With r2SCAN+U+rVV10, we obtain for Cu2Bi4LaSr3O12 in P1, no. 1 a spin polarization P at the Fermi energy of 0.0 %.
With r2SCAN, we obtain for LaZnIn in P63/mmc a spin polarization P at the Fermi energy of 0.0 %.
With r2SCAN, we obtain for CrMo5W2 in P2/m, no. 10 a spin polarization P at the Fermi energy of -12 %.